DFT (PBEsol) run on IrTa₇ in Pm3̄ finished: unit cell volume (8 atoms) = 138.7 Å³
DFT-LDA run on hexagonal chromium monohydride in P6₃/mmc finished: unit cell volume = 25.44 Å³, number of atoms in the cell = 4, volume per atom = 6.360 Å³
r2SCAN meta-GGA run on Ti₁₂GaZn₁₀N₂₄ in P1 finished: unit cell volume = 574.8 Å³, number of atoms in the cell = 47
PET-OMat-S (machine-learned potential) run on Pb₂Cu₂Ce in I4/mmm finished: unit cell volume (10 atoms) = 238.6 Å³, volume per atom = 23.86 Å³
DFT (PBEsol) run on RhLaF₆ in R3̄ finished: unit cell volume (hexagonal axes) = 419.0 Å³, number of formula units Z = 3
optB88-vdW run on MoSiGe in P3₂12 finished: unit cell volume (Z = 3) = 132.3 Å³
r2SCAN meta-GGA run on Ga₄RuCo₃ in Pmmm finished: unit cell volume (8 atoms) = 97.76 Å³
DFT (PBEsol) run on PtPdCo6Si4 in Pm finished: unit cell volume (Z = 1) = 135.6 Å³